Computed values

LaY2N3 [C2/m]
functional: DFT (r2SCAN)
electron effective mass: 0.25 m₀

TlAgMnBr4 [P21/m]
functional: r2SCAN+U+rVV10
Tl 6s orbital occupancy per atom: 2.0
barycentre of the filled part of the Tl 6s band referenced to the valence band edge E_v: -3.85 eV
Tl 6p orbital occupancy per atom: 0.8
Ag 4d orbital occupancy per atom: 9.9
barycentre of the filled part of the Ag 4d band referenced to the valence band edge E_v: -2.16 eV
Mn 3d orbital occupancy per atom: 5.2

aragonite-type strontium carbonate
functional: DFT (r2SCAN)
elastic stiffness constant C11: 77.2 GPa
elastic stiffness constant C12: 34.6 GPa
elastic stiffness constant C13: 45.2 GPa
elastic stiffness constant C22: 156 GPa
elastic stiffness constant C23: 56.7 GPa
elastic stiffness constant C33: 109 GPa

barium rhodium sulfide BaRh4S8 [C2/m]
functional: r2SCAN shifted to the HSE06 gap
computed energy difference ΔE (absorption onset minus band gap): 0.32 eV
direct optical absorption onset E_onset at 10 μm⁻¹: 2.13 eV
direct-transition absorption coefficient α(589 nm): 7.6 per μm
ideal solar cell efficiency for a 0.5 μm thick absorber with direct absorption only: 19.0 %